DFT results

Formula  Symmetry  Method  Best power factor with electrons, as a mean over directions, by a model fitted to full matrix elements [μW/(cm K²)]
bismuth scandate  R3c, no. 161  a model fitted to full electron-phonon transport (PBEsol, on bands fitted to HSE06's, with spin-orbit coupling)  5.9